Simulation summary

formula & theory & phonon-assisted optical absorption coefficient α at 0.2 eV above the band gap (T = 300 K) [per cm] & phonon-assisted optical absorption coefficient α at 0.2 eV above the band gap (T = 10 K) [per cm] \\
\hline
zinc-blende GeSi & perturbation theory for phonon-assisted absorption (PBEsol, moved to HSE06's band edges) & 58.1 & 22.7 \\